First-principles data

Al3ZnCu4 [Pmma, no. 51] was studied in HSE06 hybrid DFT, where its density of states within about 0.4 eV of the Fermi energy equals 0.156 states/eV per atom.
Within optPBE-vdW, neutral antisite Ti on the In sublattice in In3Rh2Ti3 [P-62m, no. 189] (24 atoms/cell) is found to have a density of states within about 0.4 eV of the Fermi energy of 0.874 states/eV per atom.
Within MS1, HfTeSe [C2/m, no. 12] is found to have a density of states within about 0.4 eV of the Fermi energy of 0.143 states/eV per atom.
GaSc4C2Sb [P-6m2, no. 187] was studied in DFT-LDA, where its density of states within about 0.4 eV of the Fermi energy equals 0.461 states/eV per atom.
A vanadium atom occupying a Ti lattice site (11-fold site) in Ti2Si3 [Fmmm, no. 69] (substituted fraction x = 1/12) was studied in HSE06 hybrid DFT, where its density of states within about 0.4 eV of the Fermi energy equals 0.286 states/eV per atom.
Within r2SCAN meta-GGA, NiPd2Fe3 [Imma, no. 74] is found to have a density of states within about 0.4 eV of the Fermi energy of 0.630 states/eV per atom, a spin polarisation of the electronic states near the Fermi level of -59.24 % and a largest local magnetic moment (spin contribution) of 3.212 Bohr magnetons.
Within r2SCAN meta-GGA, TiSeS [P-4m2, no. 115] is found to have a density of states within about 0.4 eV of the Fermi energy of 0.201 states/eV per atom.
Within r2SCAN meta-GGA, InSc2N [C2/m, no. 12] is found to have a density of states within about 0.4 eV of the Fermi energy of 0.474 states/eV per atom.